Crystal & Theory & Cell volume [Å³] & Number of formula units Z \\
\hline
monoclinic scandium oxyfluoride & r2SCAN & 137.2 & 4 \\